Calculations on α-MnS with DFT (LDA) (remark: other calculations of this phase find no net moment) yield a magnetic moment of 3.78 μB/formula unit.

Calculations on the Sc-Hf-Ni compound Sc4Hf6Ni9 (No. 2) with DFT-r2SCAN yield a magnetic moment of 0.00 μB/formula unit.

Calculations on GdHBr2 (No. 194) with HSE06+D3(BJ) (remark: other calculations of this phase find no net moment) yield a magnetic moment of 7.0 μB/formula unit.

With DFT-r2SCAN, we obtain for the manganese gallium carbide Mn3GaC (No. 221) a magnetic moment of 0.00 μB/formula unit.

With DFT-r2SCAN, we obtain for Th3SiAs2 (No. 129) a magnetic moment of 0.00 μB/formula unit.

Calculations on Sr2NbSbO6 (R-3) with DFT-r2SCAN yield a magnetic moment of 0.00 μB/formula unit.

With DFT-r2SCAN, we obtain for Ti2PtAl (I4/mmm) a magnetic moment of 0.00 μB/formula unit.

With r²SCAN+rVV10, we obtain for Cs2Sn(OH)6 (No. 148) a magnetic moment of 0.00 μB/formula unit.

Calculations on Nb7Co (Im-3m) with r²SCAN-L (remark: another spin order may be lower) yield a magnetic moment of 0.55 μB/formula unit.

Calculations on NdThNi4 (P6/mmm) with DFT-PBEsol (remark: 4f moments left out) yield a magnetic moment of 0.00 μB/formula unit.

With DFT-r2SCAN, we obtain for the yttrium tungsten oxide Y2WO6 (No. 8) a magnetic moment of 0.00 μB/formula unit.

Calculations on the titanium nitride Ti8N5 (No. 115) with r²SCAN+rVV10 yield a magnetic moment of 0.00 μB/formula unit.

With DFT-HSE06, we obtain for brownmillerite Ca2FeGaO5 a magnetic moment of 0.00 μB/formula unit.

With r²SCAN+SOC, we obtain for the Mn-Rh-Ag-Sn compound MnRhAgSn (No. 216) (remark: another spin order may be lower) a magnetic moment of 4.23 μB/formula unit.

Calculations on the W-Mo-Co compound WMoCo6 (No. 187) with DFT (LDA) (remark: other calculations of this phase find no net moment) yield a magnetic moment of 0.92 μB/formula unit.

With mBEEF, we obtain for antiperovskite Mn4N (Pm-3m) a magnetic moment of 14.16 μB/formula unit.

With DFT-r2SCAN, we obtain for Ti3AuGa2C2 (P63/mmc) a magnetic moment of 0.00 μB/formula unit.

Calculations on MnZnB (Cmmm) with optB86b-vdW yield a magnetic moment of 0.38 μB/formula unit.

Calculations on the cobalt palladium germanide CoPdGe (No. 129) with DFT-PBEsol yield a magnetic moment of 0.50 μB/formula unit.

With r²SCAN+rVV10, we obtain for Mg(OH)2·H2O (No. 5) a magnetic moment of 0.00 μB/formula unit.

Calculations on Pt3Cu2Au3B (P-62m) with DFT-r2SCAN yield a magnetic moment of 0.00 μB/formula unit.

Calculations on defect chalcopyrite MnGa2S4 with DFT-r2SCAN yield a magnetic moment of 0.00 μB/formula unit.

With DFT-r2SCAN, we obtain for the vanadium gold nitride V3AuN (No. 65) a magnetic moment of 0.00 μB/formula unit.

Calculations on the potassium ytterbium oxide KYbO2 (No. 194) with DFT (LDA) yield a magnetic moment of 1.0 μB/formula unit.

Calculations on the francium chromium sulfide Fr4CrS4 (No. 137) with r²SCAN+rVV10 yield a magnetic moment of 0.00 μB/formula unit.

With DFT-r2SCAN, we obtain for the vanadium nickel silicide VNiSi (No. 216) (remark: another spin order may be lower) a magnetic moment of 1.00 μB/formula unit.

Calculations on ScGeSe3 (Cmc21) with r²SCAN+D4 yield a magnetic moment of 0.00 μB/formula unit.

With LAK, we obtain for LaMnFeSn2 (I-4m2) (remark: not the ground state) a magnetic moment of 6.72 μB/formula unit.

Calculations on the ruthenium niobium oxide RuNbO4 (No. 119) with DFT-PBEsol (remark: doubtful) yield a magnetic moment of 0.36 μB/formula unit.

With r²SCAN+U, we obtain for the chromium fluoride Cr2F7 (No. 15) a magnetic moment of 0.00 μB/formula unit.

With DFT-r2SCAN, we obtain for TiNiIrAl (F-43m) a magnetic moment of 0.00 μB/formula unit.

Calculations on Th2MnAs2O2 (No. 115) with DFT-r2SCAN yield a magnetic moment of 0.00 μB/formula unit.